Simulation summary

Crystal, Symmetry, System, Method, Remark, Result
monoclinic Cu2GeS3, -, electron carriers, r2SCAN+SOC, "The undoped crystal's own electrons and holes change the coefficient by 10 μV/K or more up to 10¹⁸ per cm³ at 600 K and up to 10¹⁹ at 900 K, and the second set's often at heavier doping and lower temperature too. Those values hang on the gap, and on giving electrons and holes the same relaxation time. r2SCAN usually makes a gap too narrow. HSE06 gives these bands a gap of 1.20 eV", highest power factor normalised by the relaxation time at room temperature with a Seebeck coefficient of magnitude no less than 100 microvolts per K 1.4 ×10¹⁰ W/(m K² s)
InN (10-10) (P63mc)/InS (101) (Pnnm) heterojunction, -, -, r2SCAN+rVV10 with HSE06 band edges, -, VBO (InN relative to InS) -1.14 eV; CBO (InN relative to InS) -2.34 eV
AlSnAsO4, P-1, -, r2SCAN+rVV10, -, cell volume per atom 14.0 Å³ per atom
MgTaAu6, "P4/mmm, tetragonal", +2.4% biaxial strain in the (100) plane, r²SCAN, -, "mean density of states in a window of roughly ±0.2 eV centred on EF 0.505 states/eV per atom; strain energy 3.074 meV per atom; average in-plane normal stress (+ tensile, − compressive) 1.597 GPa"
YTiTaO6, "P-31c, trigonal", -, SOGGA11, without LO-TO splitting, highest phonon wavenumber at q = 0 (without LO–TO splitting) 738 cm⁻¹
GaAl3BAs5, R3m, -, r²SCAN, -, calculated minimum direct band gap 0.533 eV
amorphous Si40Te60, -, -, r2SCAN+rVV10, a learned potential made the glass, harmonic phonon specific heat at 500 K 0.274 kJ/(kg K); harmonic phonon specific heat at 600 K 0.277 kJ/(kg K)
InGaO3, R-3, -, r²SCAN, without LO-TO splitting, highest phonon wavenumber at q = 0 (without LO–TO splitting) 660 cm⁻¹
Mg2VO3(PO4), Cm, at 300 K, r²SCAN, -, frequency ω at which the normalized cumulative κL reaches 50% 79 cm⁻¹; frequency ω at which the normalized cumulative κL reaches 90% 266 cm⁻¹
BaSn2O2(OH)2, "P21/m, monoclinic", "V_O center, site 4f at 0.15 0.5 0.72", DD-RSH-CAM, further charges may be stable, (+1/+2) CTL above the VBM 1.07 eV; (+1/+2) CTL below the CBM 2.26 eV; (0/+1) CTL above the VBM 1.67 eV; (0/+1) CTL below the CBM 1.66 eV
RaGa2Se4, "Cccm, orthorhombic", -, r2SCAN+rVV10, -, E_hull 0.0 meV per atom; atomization energy per atom 3.89 eV atom⁻¹; D_calc 5.39 g/cm³; heat of formation with spin-orbit effects included -1.243 eV atom⁻¹
beta-Sn, I41/amd, -1% biaxial strain in the (110) plane, LDA, -, wavenumber of the lowest-lying optical phonon at the Brillouin zone centre (negative if imaginary) 44.15 cm⁻¹
CaSc2O4, "Fd-3m, cubic", electron carriers, r2SCAN+SOC, -, largest ratio of power factor to scattering time at room temperature 7.6 ×10¹⁰ W/(m K² s); largest ratio of power factor to scattering time at 600 K 22 ×10¹⁰ W/(m K² s); largest ratio of power factor to scattering time at 900 K 38 ×10¹⁰ W/(m K² s)
A15 Mo3Pt, Pm-3n, "(100) surface, ending in Mo2Pt over Mo", r²SCAN, -, E_vac − EF 4.90 eV
CaAgSb, "P63mc, hexagonal", -, r2SCAN+rVV10, -, first moment of the normalized calcium partial phonon density of states 162 cm⁻¹; first moment of the normalized silver partial phonon density of states 86 cm⁻¹; first moment of the normalized antimony partial phonon density of states 113 cm⁻¹
InGa3S4Te2, P1, -, r²SCAN, -, εs 10.7
La2NiSi2, "C2/m, monoclinic", -, r²SCAN, -, R(450 nm) 45 %; R(550 nm) 45 %; R(633 nm) 47 %; R(650 nm) 47 %
MgO, -, "F migration by the interstitial mechanism, rock-salt, charge -1", CCSD(T) embedded in RPA+, this method missed its lab check, activation energy for 3D migration 0.81 eV
"Pm-3m HoRh(110) on Fm-3m RbCl(110), fit 4", -, -, r2SCAN+rVV10, -, smallest cross-interface atomic separation 2.78 Å; interfacial dipole energy 2.14 eV
MgV4O9, "P4/n, tetragonal", at 300 K, r2SCAN+U, -, frequency ω at which the normalized cumulative κL reaches 50% 236 cm⁻¹; frequency ω at which the normalized cumulative κL reaches 90% 614 cm⁻¹
Sc6NpO12, "R-3, rhombohedral", -, r2SCAN shifted to the HSE06 gap, -, refractive index in the long-wavelength limit 2.06; high-frequency dielectric constant 4.26; refractive index at 589 nm 2.11; Δn(λ → ∞) 0.055; Δn at 589 nm 0.060; Abbe number Vd 34
SrPtCu, P-6m2, -, WC, -, mean density of states in a window of roughly ±0.2 eV centred on EF 0.387 states/eV per atom; mean Fermi speed 6.540 10⁵ m/s
NbTlB, "Cmcm, orthorhombic", -, r²SCAN, -, D_calc 10.13 g/cm³; atomization energy per atom 5.13 eV atom⁻¹; D(EF) 0.428 per eV per atom
CaPb3Zr4O12, "P1, triclinic", -, PBE0-1/3, -, calculated widest DOS gap near the Fermi level EF 5.625 eV; calculated E_LUMO − E_HOMO 5.625 eV